Compound, Space group, Method, Result
trigonal ZnYRbCl6, P-31c, r2SCAN+SOC, valence-band spin splitting 0.00 meV; k-linear spin-splitting coefficient of the valence band 0.00 eV Å; CB spin splitting 0.00 meV; conduction band spin splitting parameter αc 0.00 eV Å
rhombohedral Pa2CeO7, R-3m, r2SCAN+SOC, valence-band spin splitting 0.00 meV; k-linear spin-splitting coefficient of the valence band 0.00 eV Å; CB spin splitting 0.00 meV; conduction band spin splitting parameter αc 0.00 eV Å
monoclinic In3KCl6, P2_1/c, r2SCAN+SOC, valence-band spin splitting 0.00 meV; k-linear spin-splitting coefficient of the valence band 0.00 eV Å; CB spin splitting 0.00 meV; conduction band spin splitting parameter αc 0.00 eV Å
orthorhombic MgBa4Ge2N6, Fddd, r2SCAN+SOC, valence-band spin splitting 0.00 meV; k-linear spin-splitting coefficient of the valence band 0.00 eV Å; CB spin splitting 0.00 meV; conduction band spin splitting parameter αc 0.00 eV Å
orthorhombic InLiF4, Pbcn, r2SCAN+SOC, valence-band spin splitting 0.00 meV; k-linear spin-splitting coefficient of the valence band 0.00 eV Å; CB spin splitting 0.00 meV; conduction band spin splitting parameter αc 0.00 eV Å
monoclinic HfSnP2O8, C2/m, r2SCAN+SOC, valence-band spin splitting 0.00 meV; k-linear spin-splitting coefficient of the valence band 0.00 eV Å; CB spin splitting 0.00 meV; conduction band spin splitting parameter αc 0.00 eV Å
monoclinic Ag2KRb3Sb2, Pm, r2SCAN+SOC, valence-band spin splitting 0.00 meV; CB spin splitting 0.00 meV; conduction band spin splitting parameter αc 0.07 eV Å
Sn5O6, P21/c, r2SCAN+SOC, valence-band spin splitting 0.00 meV; k-linear spin-splitting coefficient of the valence band 0.00 eV Å; CB spin splitting 0.00 meV; conduction band spin splitting parameter αc 0.00 eV Å
hexagonal SnKAs, P6_3mc, r2SCAN+SOC, valence-band spin splitting 50 meV; CB spin splitting 7 meV; conduction band spin splitting parameter αc 0.56 eV Å
monoclinic Re2AgNaO8, C2/m, r2SCAN+SOC, valence-band spin splitting 0.00 meV; k-linear spin-splitting coefficient of the valence band 0.00 eV Å; CB spin splitting 0.00 meV; conduction band spin splitting parameter αc 0.00 eV Å
Cs4Rb3AgCl8, C2/m, r2SCAN+SOC, valence-band spin splitting 0.00 meV; k-linear spin-splitting coefficient of the valence band 0.00 eV Å; CB spin splitting 0.00 meV; conduction band spin splitting parameter αc 0.00 eV Å
orthorhombic TlAlCl4 (thallium tetrachloroaluminate), Pnma, r2SCAN+SOC, valence-band spin splitting 0.00 meV; k-linear spin-splitting coefficient of the valence band 0.00 eV Å; CB spin splitting 0.00 meV; conduction band spin splitting parameter αc 0.00 eV Å